* orthorhombic Cu2 Mg1 S4 Si1 [Pmn21], neutral Mg vacancy, Mg-rich: r²SCAN unrelaxed E_form 4.00 eV, ΔM_net 0.0 μB
* ScPdGe [P-62m], neutral Pd vacancy, Pd-rich: r²SCAN unrelaxed E_form 2.20 eV, ΔM_net 0.0 μB